Computed values

We ran HSE06 on the sodium barium palladium hydride NaBaPdH3 in P63/mmc and found that its calculated band gap is 2.34 eV.
We ran r²SCAN on Sr2CaWN4 in Pmn21 (remark: has imaginary modes) and found that its lowest phonon frequency ω_min (imaginary shown as negative) is -10 cm-1, its maximum phonon wavenumber is 896 cm-1 and its highest zone-centre LO frequency is 891 cm-1.
When intermetallic ScCo3Zn9 in C2/m is calculated with r²SCAN, the Sc 3d contribution to N(E_F) in states per eV per Sc atom is 1.13, the Co 3d contribution to N(E_F) in states per eV per Co atom is 0.75 and the Zn 3d contribution to N(E_F) in states per eV per Zn atom is 0.010.
We ran r²SCAN on orthorhombic Cu2GeSe3 in Imm2 (ε_biax = -0.5% in the (001) plane) and found that its near-Fermi-level density of states (DOS, window half-width ≈ 0.2 eV) is 0.123 states/eV per atom, its E(ε) − E(0) is 0.259 meV atom⁻¹ and its average in-plane stress (tensile positive) is -0.395 GPa.
We ran r²SCAN + SOC on the bismuth tin selenide Bi2Sn4Se7 in C2/m (remark: The undoped crystal's own electrons and holes change the coefficient by 10 μV/K or more up to 10²⁰ per cm³ at 300 K, up to 10²⁰ at 600 K and up to 10²¹ at 900 K, and the second set's often at heavier doping and lower temperature too. Those values, of which some even have their sign reversed, hang on the overlap, and on giving electrons and holes the same relaxation time. r2SCAN can close a real gap. HSE06 gives these bands no gap) and found that its intrinsic electrical conductivity in the most conductive direction divided by the relaxation time at room temperature is 20 ×10¹⁸ per Ω m s, its intrinsic electrical conductivity in the most conductive direction divided by the relaxation time at 600 K is 37 ×10¹⁸ per Ω m s, its intrinsic electrical conductivity in the most conductive direction divided by the relaxation time at 900 K is 51 ×10¹⁸ per Ω m s, its intrinsic conductivity per relaxation time σ/τ at room temperature along the second most conductive axis is 7.9 ×10¹⁸ per Ω m s, its intrinsic conductivity per relaxation time σ/τ at 600 K along the second most conductive axis is 14 ×10¹⁸ per Ω m s and its intrinsic conductivity per relaxation time σ/τ at 900 K along the second most conductive axis is 19 ×10¹⁸ per Ω m s.
We ran HSE06 + SOC on free carriers (electrons) in potassium palladium fluoride K2PdF6 in P-3m1 and found that its 300 K Seebeck coefficient when doped to 1e+18 carriers per cubic centimeter is -786 uV/K, its 300 K Seebeck coefficient when doped to 1e+19 carriers per cubic centimeter is -588 uV/K, its 300 K Seebeck coefficient when doped to 1e+20 carriers per cubic centimeter is -390 uV/K and its 300 K Seebeck coefficient when doped to 1e+21 carriers per cubic centimeter is -192 uV/K.
When Ti2Pt2GaSb in I-42d is calculated with r²SCAN + SOC (remark: The undoped crystal's own electrons and holes change the coefficient by 10 μV/K or more up to 10¹⁸ per cm³ at 600 K and up to 10¹⁹ at 900 K, and the second set's often at heavier doping and lower temperature too. Those values hang on the gap, and on giving electrons and holes the same relaxation time. HSE06 gives these bands a gap of 1.34 eV), the intrinsic σ/τ along the a axis at 600 K is 0.0040 ×10¹⁸ per Ω m s, the intrinsic σ/τ along the a axis at 900 K is 0.095 ×10¹⁸ per Ω m s, the intrinsic electrical conductivity in the c direction divided by the relaxation time at 600 K is 0.0023 ×10¹⁸ per Ω m s and the intrinsic electrical conductivity in the c direction divided by the relaxation time at 900 K is 0.057 ×10¹⁸ per Ω m s.
When Cs2CdGeS4 in Fddd is calculated with r²SCAN + SOC, the spin splitting ΔE_VB is 0.00 meV, the valence-band spin-splitting constant is 0.00 eV Å, the conduction-band spin splitting Δ_c is 0.00 meV and the coefficient α of the linear-in-k spin splitting in the conduction band is 0.00 eV Å.
When the barium tin telluride BaSnTe2 in P4/mmm is calculated with r²SCAN+rVV10, the Bader volume averaged over Ba sites is 27.5 Å3, the Bader volume averaged over Sn sites is 30.3 Å3 and the Bader volume averaged over Te sites is 47.1 Å3.
When the Mössbauer signal from 237Np nuclei in lanthanum yttrium neptunium oxide LaYNpO6 in P-31c is calculated with r²SCAN, the isomeric shift of Np referred to NpAl2 is -61 mm/s.
We ran GFN1-xTB (tight binding) on SiGe in R-3m (+1% biaxial strain in the (11-20) plane) and found that its softest optical mode frequency at q = 0 (negative if unstable) is 49.37 cm-1.
We ran HSE06 on Ta on Cu's site in AgCu2TaSe4 in P-42m and found that its (0/1+) charge transition level above the VBM is 0.90 eV, its (0/1+) charge transition level below the CBM is 1.41 eV, its (1−/0) charge transition level above the VBM is 2.18 eV and its (1−/0) charge transition level below the CBM is 0.13 eV.
When the potassium zirconium oxide KZr2O3 in P63/mmc is calculated with r²SCAN, the shear modulus G is 46 GPa and the E is 124 GPa.
When intermetallic MgBi2 in Cmcm is calculated with r²SCAN+rVV10, the average volume per atom is 28.3 Å3/atom.
We ran HSE06 on the potassium neptunium oxide K5NpO5 in C2 and found that its calculated direct gap E_g^dir is 2.12 eV.
When intermetallic Ba2MgIn6 in P-3m1 is calculated with r²SCAN, the λ at the reflectance dip is 420 nm and the R at the reflectance dip is 59 %.